Computed values

Formula	Symmetry	System	Method	Remark	Result
Ba3Sc4O9	R-3m	Sc vacancy (VSc), Wyckoff 6c, x = 0, y = 0, z = 0.28, in the chemical potential limit that most favors the defect	r2SCAN with HSE06 band edges	further charges may be stable	defect formation energy at mid-gap 1.14 eV
Sc3PdPt2In3	P-62m	-	r2SCAN	-	worst-axis ρ0λ 25.0 ×10⁻¹⁶ Ω m²
ordered Hg0.2Cd0.8S0.2Te0.8	R3m	(0001) in-plane biaxial strain of +1.6%, no out-of-plane cell relaxation	r2SCANh	-	calculated minimum direct band gap 0.761 eV
C8H9CuN5O3S	P-1	-	r2SCAN+rVV10	-	shortest N–H bond length 1.01 Å; shortest C–H bond length 1.08 Å; shortest O–N bond length 1.23 Å; shortest C–N bond length 1.30 Å; shortest C–S bond length 1.76 Å; shortest Cu–N bond length 1.96 Å
Ca2Cu2Ga	Immm	(001) surface, ending in Ca over Cu2Ga	r2SCAN	-	directionally averaged tensile surface stress 1.2 N/m
Ta2NbRh3	P4/mmm	-	r2SCAN	-	mean ε2 over 800–2500 nm (interband only, no Drude term) 23
LaCoGa2	Cmcm	-	r2SCAN	-	Vzz at the La nucleus 6.96 ×10²¹ V/m²; (Vxx − Vyy)/Vzz at the La site 0.70; modulus of the lanthanum nuclear quadrupole coupling e²Qq/h 34.7 MHz; highest ν_NQR(La) 7.04 MHz; Vzz at the Co nucleus 7.20 ×10²¹ V/m²; (Vxx − Vyy)/Vzz at the Co site 0.34
AgAl3As2Se2	P-4m2	-	r2SCAN	-	vibrational free energy at 50 K 37 meV atom⁻¹; vibrational free energy at 100 K 33 meV atom⁻¹; vibrational free energy at 200 K 14 meV atom⁻¹; vibrational free energy at 298 K -15 meV atom⁻¹; vibrational free energy at 600 K -144 meV atom⁻¹; vibrational free energy at 1000 K -374 meV atom⁻¹